We ran r2SCAN+rVV10 on Mg$_{2}$PCl [I-42d] and found that its crystallographic density D$_{x}$ is 1.94 g/cc, its ΔE vs. competing phases is 205 meV/atom and its E$_{coh}$ per atom is 3.26 eV/atom.